Calculations on ZnPS3 on InSe with r2SCAN+rVV10 with HSE06 band edges yield a band offset CBM(ZnPS3) − CBM(InSe) of 0.737 eV.

Calculations on MgPSe3 on SnSe2 with r2SCAN+rVV10 with HSE06 band edges yield a band offset CBM(MgPSe3) − CBM(SnSe2) of 1.469 eV.